Simulation summary

With r²SCAN, we obtain for Hf3TiNb2N6 (P-3m1, no. 164) a cell volume V of 131.6 Å³ and a number of formula units Z of 1. Calculations on kesterite CZSiS (I-4, no. 82) with MACE-MPA-0 (machine-learned potential) yield a cell volume V of 295.1 Å³ and a number of atoms in the cell of 16.